Computed values

- PtSi2 (space group Fm-3m, no. 225): HSE06 (remark: doubtful) mean Fermi velocity 7.891 10⁵ m/s
- MoAu3 (space group R-3m): HSE06 mean Fermi velocity 6.511 10⁵ m/s, shear modulus (Hill average) 27.83 GPa, Young's modulus (Hill average) 79.37 GPa, elastic constant C11 241.2 GPa, elastic constant C12 204.2 GPa, elastic constant C13 122.1 GPa
- BaAlZn2 (space group Fm-3m, no. 225): WC mean Fermi velocity 8.746 10⁵ m/s
- AgAuSn2 (space group P4/mmm), on the lattice of AgInSn2: r²SCAN+rVV10+SOC (remark: doubtful) mean Fermi velocity 8.117 10⁵ m/s
- Ni2CuGa (space group P4/mmm, no. 123): PBEsol (remark: doubtful) mean Fermi velocity 3.618 10⁵ m/s
- Ag2Se (space group P-3m1): r²SCAN+rVV10 (remark: doubtful) mean Fermi velocity 3.892 10⁵ m/s
- CdSnSe2 (space group P4/mmm, no. 123): PBEsol+D3(BJ) (remark: doubtful) mean Fermi velocity 7.461 10⁵ m/s